We ran MACE-MPA-0 (machine-learned potential) on HfW2C2 in R-3m, rhombohedral and found that its cell volume V (hexagonal axes) is 186.1 Å³, its number of atoms in the cell is 15 and its volume per atom is 12.41 Å³. We ran MACE-MPA-0 (machine-learned potential) on kesterite Cu2ZnSiTe4 and found that its unit-cell volume (Z = 2) is 441.4 Å³. We ran LDA on Heusler TiCu2In and found that its unit cell volume (Z = 4) is 226.9 Å³. When CdClI in C2/m is calculated with vdW-DF2, the volume of the conventional unit cell is 405.4 Å³ and the number of formula units Z is 4. We ran SevenNet-l3i5+D3(BJ) (machine-learned potential) on InGaO3 in Cmc21, orthorhombic and found that its volume of the unit cell (20 atoms) is 256.0 Å³. We ran GGA-PBEsol on SrAgSBr in P4/nmm, tetragonal and found that its volume of the conventional unit cell (Z = 2) is 198.1 Å³. We ran GGA-PBE on V3Cu3C in Fd-3m, cubic and found that its conventional cell volume is 1331 Å³ and its number of formula units Z is 16. We ran HSE on Cs2Fe2HfO3(PO4)2 in R32, rhombohedral and found that its unit cell volume (hexagonal axes, 54 atoms) is 893.2 Å³. We ran HSE on In2Al5P3As4 in R3m and found that its cell volume V (hexagonal axes) is 979.9 Å³, its number of formula units Z is 3 and its volume per atom is 23.33 Å³. We ran r²SCAN on ZrTi3Cr2Mn6 in P3m1, trigonal and found that its cell volume V is 175.8 Å³ and its number of atoms in the cell is 12. When CaMg6MnO8 in P4/mmm, tetragonal is calculated with r²SCAN+U, the unit-cell volume is 163.8 Å³ and the number of atoms in the cell is 16. When Cd2GeSe4 in P1, triclinic is calculated with GGA-PBEsol (remark: doubtful: it relaxed to a cell whose proportions differ from the given one's by over 8%), the volume of the unit cell (Z = 2) is 378.1 Å³. We ran PET-OMat-S (machine-learned potential) on B4Al2PSb5 in P3m1 and found that its unit cell volume is 245.7 Å³ and its number of formula units Z is 1. We ran r²SCAN+D3 on LaIr2 in Fd-3m, cubic and found that its volume of the unit cell (24 atoms) is 450.7 Å³. We ran r²SCAN+rVV10 on K3Ag3Nb2S8 in C2/c, monoclinic and found that its volume of the unit cell is 1718 Å³ and its number of formula units Z is 4. When Y2ScAu in Imm2, orthorhombic is calculated with PET-OMAD-S (machine-learned potential), the conventional cell volume is 197.2 Å³ and the number of formula units Z is 2. When LuHfZnGa3Al10 in P4mm is calculated with GGA-PBEsol, the unit cell volume (16 atoms) is 265.6 Å³. We ran r²SCAN+U on IrVO3 in R3c, rhombohedral and found that its cell volume (hexagonal axes) is 315.6 Å³ and its number of formula units Z is 6. We ran r²SCAN+rVV10 on SnI3 in R-3c, rhombohedral and found that its unit cell volume (hexagonal axes, Z = 6) is 957.1 Å³. When alpha-BiNbO4 is calculated with HSE, the unit cell volume is 335.8 Å³ and the number of atoms in the cell is 24. When V2BeB2 in Immm, orthorhombic is calculated with r²SCAN, the cell volume is 86.90 Å³, the number of atoms in the cell is 10 and the volume per atom is 8.690 Å³. When Co2FeAl in P4/mmm, tetragonal is calculated with r²SCAN, the unit cell volume is 45.48 Å³, the number of atoms in the cell is 4 and the volume per atom is 11.37 Å³. When α-B in R-3m, rhombohedral is calculated with PET-MAD-S 1.6 (machine-learned potential), the cell volume V (hexagonal axes) is 256.8 Å³ and the number of atoms in the cell is 36. When La3Y3Zn3AlGa2 in Imm2, orthorhombic is calculated with GGA-PBEsol, the conventional cell volume is 574.8 Å³, the number of formula units Z is 2 and the volume per atom is 23.95 Å³.